{"compound": "CsNa2Cu3As2", "space_group": "R-3m", "method": "r²SCAN", "unit cell volume (hexagonal axes, 24 atoms) [Å³]": 580.1, "volume per atom [Å³]": 24.17}
{"compound": "ZnIn2Te4", "space_group": "I-42m", "method": "r²SCAN", "volume of the unit cell [Å³]": 482.7, "number of formula units Z": 2}
{"compound": "L11 PtCu", "method": "GGA-PBEsol", "conventional cell volume (hexagonal axes) [Å³]": 80.39, "number of formula units Z": 3, "volume per atom [Å³]": 13.40}
{"compound": "Y2HfWO8", "space_group": "C2", "method": "r²SCANh", "cell volume V [Å³]": 295.0, "number of atoms in the cell": 24, "volume per atom [Å³]": 12.29}
{"compound": "LiZr2N3", "space_group": "R-3m", "method": "r²SCAN", "cell volume V (hexagonal axes) [Å³]": 449.6, "number of atoms in the cell": 36}
{"compound": "Ba4P2O", "space_group": "Cmce", "method": "B1WC", "unit-cell volume (28 atoms) [Å³]": 855.2}
{"compound": "ScInAl2O6", "space_group": "P-3m1", "method": "GGA-PBE", "cell volume (10 atoms) [Å³]": 109.4, "volume per atom [Å³]": 10.94}
{"compound": "GeSn2C2", "space_group": "R3m", "method": "rev-vdW-DF2", "unit-cell volume (hexagonal axes) [Å³]": 521.4, "number of formula units Z": 6, "volume per atom [Å³]": 17.38}
{"compound": "MoCo2B4", "space_group": "Immm", "method": "LDA", "conventional cell volume (14 atoms) [Å³]": 110.1, "volume per atom [Å³]": 7.863}
{"compound": "FrYTe2", "space_group": "P6_3/mmc", "method": "r²SCAN", "unit-cell volume (8 atoms) [Å³]": 325.1, "volume per atom [Å³]": 40.64}
{"compound": "K4Ti3O8", "space_group": "R-3m", "method": "r²SCAN", "volume of the unit cell (hexagonal axes) [Å³]": 818.1, "number of formula units Z": 3, "volume per atom [Å³]": 18.18}
{"compound": "La2PtPdP2", "space_group": "P-6m2", "method": "GGA-PBEsol", "unit-cell volume (6 atoms) [Å³]": 122.9}
{"compound": "tetragonal SrZrO3", "method": "PET-OMat-S (machine-learned potential)", "unit-cell volume [Å³]": 283.9, "number of formula units Z": 4}
{"compound": "NaW2N2F7", "space_group": "Cm", "method": "r²SCAN", "unit-cell volume (24 atoms) [Å³]": 350.2}
{"compound": "WPt5", "space_group": "P4/mmm", "method": "HSE", "volume of the unit cell [Å³]": 91.10, "number of formula units Z": 1, "volume per atom [Å³]": 15.18}
{"compound": "MgThBr6", "space_group": "C2/m", "method": "rVV10", "unit cell volume [Å³]": 522.8, "number of atoms in the cell": 16}
{"compound": "WSb2O6", "space_group": "Fmm2", "method": "r²SCAN+rVV10", "cell volume V [Å³]": 496.1, "number of atoms in the cell": 36}
{"compound": "ZnAl2S4", "space_group": "P-42m", "method": "r²SCAN", "cell volume V (Z = 1) [Å³]": 144.0}
{"compound": "Ba2ZrSnO6", "space_group": "Fm-3m", "method": "rigid-ion Morse (force field)", "volume of the unit cell (Z = 4) [Å³]": 575.8}
{"compound": "Co3Ni", "space_group": "Pm-3m", "method": "HSEsol", "unit cell volume [Å³]": 42.50, "number of formula units Z": 1}
{"compound": "MgZnO2", "space_group": "Pmmn", "method": "r²SCAN", "cell volume [Å³]": 76.10, "number of formula units Z": 2}
{"compound": "SrCuAs", "space_group": "P-6m2", "method": "GGA-PBEsol", "cell volume (Z = 1) [Å³]": 65.37}
{"compound": "orthorhombic FeB4", "method": "GGA-PBEsol", "volume of the conventional unit cell [Å³]": 70.38, "number of atoms in the cell": 10}
{"compound": "HgGe4Br8", "space_group": "C2/m", "method": "r²SCAN+rVV10", "conventional cell volume (Z = 2) [Å³]": 809.1}